Sc₄CoPd₂ (R3̄m)
functional: r2SCAN+SOC
orbital moments (spins along [0.50 1 0.26], Co): 0.044 μB

Fe₂PdAl₃ (P4/mmm)
functional: r2SCAN+SOC
orbital moments (spins along c, Fe): 0.056 μB
orbital moments (spins along c, Pd): 0.004 μB
orbital moments (spins along a, Fe): 0.042 μB
orbital moments (spins along a, Pd): 0.010 μB

Fe₈Cu (I4/mmm)
functional: r2SCAN+SOC
orbital moments (spins along c, Cu): 0.019 μB

Y₃Ni₇Pd₂ (R3̄m)
functional: r2SCAN+SOC
orbital moments (spins along c, Pd): 0.003 μB
orbital moments (spins along a, Pd): 0.004 μB

AgCrF6 (P-1)
functional: r2SCAN+SOC
orbital moments (spins along [1 0.41 0.33], Ag): 0.049 μB
orbital moments (spins along [1 0.41 0.33], Cr): -0.033 μB
orbital moments (spins along [−0.26 −0.08 1], Ag): 0.075 μB
orbital moments (spins along [−0.26 −0.08 1], Cr): -0.021 μB

Mn2Co6C (Fm-3m)
functional: r2SCAN+SOC
orbital moments (spins along a, Mn): 0.007 μB
orbital moments (spins along a, Co): 0.069 μB

Ti₆CoZn (I4/mmm)
functional: r2SCAN+SOC
orbital moments (spins along c, Co): 0.049 μB
orbital moments (spins along [1 −1 0], Co): 0.049 μB

AgCr2S4 (C2/m)
functional: r2SCAN+SOC
orbital moments (spins along b, Ag): 0.015 μB

CaIr₂O₆ (P3̄1m)
functional: r2SCAN+SOC
orbital moments (spins along [120], Ir): 0.127 μB

Mo2FeNi3 (P63/mmc)
functional: r2SCAN+SOC
orbital moments (spins along c, Mo): -0.017 μB
orbital moments (spins along c, Ni): 0.038 μB
orbital moments (spins along a, Mo): -0.009 μB
orbital moments (spins along a, Ni): 0.038 μB

Sr2FeGa3 (P63/mmc)
functional: r2SCAN+SOC
orbital moments (spins along a, Fe): 0.064 μB

NbCoRu₂ (Amm2)
functional: r2SCAN+SOC
orbital moments (spins along b, Co): 0.075 μB
orbital moments (spins along a, Co): 0.078 μB

Sc₄FeCu₃ (P4/mmm)
functional: r2SCAN+SOC
orbital moments (spins along c, Fe): 0.052 μB
orbital moments (spins along a, Fe): 0.056 μB

CoNi₂ZnN (P4/mmm)
functional: r2SCAN+SOC
orbital moments (spins along c, Co): 0.064 μB
orbital moments (spins along c, N): 0.000 μB
orbital moments (spins along a, N): 0.004 μB

Ti2FeNi (P4/mmm)
functional: r2SCAN+SOC
orbital moments (spins along c, Ti): -0.008 μB
orbital moments (spins along c, Ni): 0.007 μB
orbital moments (spins along a, Ti): -0.008 μB
orbital moments (spins along a, Ni): 0.012 μB

ScFe₂RuC (P4/mmm)
functional: r2SCAN+SOC
orbital moments (spins along a, Fe): 0.053 μB

VCrGa (I4mm)
functional: r2SCAN+SOC
orbital moments (spins along c, V): -0.020 μB
orbital moments (spins along a, V): -0.019 μB

FeRhIr₆ (P4/mmm)
functional: r2SCAN+SOC
orbital moments (spins along c, Rh): -0.001 μB
orbital moments (spins along a, Rh): 0.022 μB

VNi₁₄Ge (P4/mmm)
functional: r2SCAN+SOC
orbital moments (spins along c, V): -0.013 μB
orbital moments (spins along a, V): -0.008 μB

FeCo₂Pt (I4/mmm)
functional: r2SCAN+SOC
orbital moments (spins along c, Co): 0.076 μB

TiV₂S₄ (C2/m)
functional: r2SCAN+SOC
orbital moments (spins along b, V): -0.025 μB

Mn₂VCl₆ (C2/m)
functional: r2SCAN+SOC
orbital moments (spins along b, V): -0.022 μB

VMn₂Rh₃ (Pmmm)
functional: r2SCAN+SOC
orbital moments (spins along c, V): 0.005 μB
orbital moments (spins along b, V): 0.004 μB

PdGaRhO₆ (P4₂nm)
functional: r2SCAN+SOC
orbital moments (spins along c, Pd): 0.007 μB
orbital moments (spins along a, Pd): 0.004 μB
orbital moments (spins along a, Rh): 0.022 μB

BiFeO₃ (P4mm)
functional: r2SCAN+SOC
orbital moments (spins along c, Fe): 0.012 μB
orbital moments (spins along a, Fe): 0.015 μB

TiVO₃ (R3c)
functional: r2SCAN+SOC
orbital moments (spins along c, V): -0.027 μB
orbital moments (spins along a, V): -0.024 μB

VSe₂ (C2/m)
functional: r2SCAN+SOC
orbital moments (spins along b, V): -0.025 μB

A15 V₃Ga
functional: r2SCAN+SOC
orbital moments (spins along [1 −1 −1], V): -0.019 μB
orbital moments (spins along [110], V): -0.020 μB

In3CrF6 (Fm-3m)
functional: r2SCAN+SOC
orbital moments (spins along [1 1 −1], Cr): -0.026 μB
orbital moments (spins along [1 −1 0], Cr): -0.026 μB

Sc₂Co₂In (Cmmm)
functional: r2SCAN+SOC
orbital moments (spins along b, Co): 0.057 μB
orbital moments (spins along c, Co): 0.052 μB

Mn₂CoRu (P4/mmm)
functional: r2SCAN+SOC
orbital moments (spins along a, Co): 0.042 μB

TiCr2Co9 (R3m)
functional: r2SCAN+SOC
orbital moments (spins along c, Ti): -0.011 μB